First-principles data

We ran PET-OMat-S (machine-learned potential) on Nb2Pd [I4/mcm] and found that its unit cell volume (12 atoms) is 212.5 Å³.

We ran LDA on Re₃Tc [Pm3̄m, no. 221] and found that its unit cell volume (Z = 1) is 57.00 Å³.

When LaNbO₄ [P4̄m2, no. 115] is calculated with r2SCAN, the unit cell volume is 75.51 Å³ and the number of atoms in the cell is 6.

We ran r2SCAN+rVV10 on In₁₅Se₁₄ [R3̄, no. 148] and found that its unit cell volume (hexagonal axes, Z = 3) is 2680 Å³.

We ran HSE06 on Mg₃Mn₂N₄ [C2/m, no. 12] and found that its unit cell volume is 194.4 Å³ and its number of formula units Z is 2.

We ran r2SCAN on Y3FeO6 [Amm2] and found that its unit cell volume (Z = 2) is 258.8 Å³.

When Rb3CdNp2O9 [P3m1] is calculated with r2SCAN+U, the unit cell volume (15 atoms) is 237.2 Å³.

When AgW₂ [Fmmm, no. 69] is calculated with PBEsol, the unit cell volume (Z = 4) is 191.6 Å³.

We ran MACE-MPA-0+D3(BJ) (machine-learned potential) on rutile TiO2 [P42/mnm] and found that its unit cell volume (6 atoms) is 62.86 Å³ and its volume per atom is 10.48 Å³.

We ran PET-MAD-S 1.6 (machine-learned potential) on F₃K [R3̄m, no. 166] and found that its unit cell volume (hexagonal axes) is 176.5 Å³ and its number of atoms in the cell is 12.

When H₃Sm [I4/mmm, no. 139] is calculated with r2SCAN, the unit cell volume (Z = 2) is 75.36 Å³ and the volume per atom is 9.420 Å³.

We ran r2SCAN on Ca2TiTcO6 [P21/c] and found that its unit cell volume (Z = 2) is 227.8 Å³.

When CrF₈Mn₂Sr [Cmmm, no. 65] is calculated with r2SCAN+rVV10 (remark: not the ground state), the unit cell volume is 346.0 Å³ and the number of formula units Z is 2.

We ran r2SCAN on Ge₃Sr₃Zn₂ [Cmcm, no. 63] and found that its unit cell volume is 776.6 Å³ and its number of atoms in the cell is 32.

When YPt2B2 [Fddd] is calculated with PBEsol, the unit cell volume (Z = 8) is 596.4 Å³.

We ran MS2 on Br₃Sc [Pm3̄m, no. 221] and found that its unit cell volume (4 atoms) is 147.2 Å³.